Computed values

r2SCAN gives Zn3B7O13F [R3c] a F<sub>vib</sub>(50 K) of 115 meV atom⁻¹, a F<sub>vib</sub>(100 K) of 115 meV atom⁻¹, a F<sub>vib</sub>(200 K) of 110 meV atom⁻¹, a F<sub>vib</sub>(298 K) of 101 meV atom⁻¹, a F<sub>vib</sub>(600 K) of 46 meV atom⁻¹ and a F<sub>vib</sub>(1000 K) of -75 meV atom⁻¹.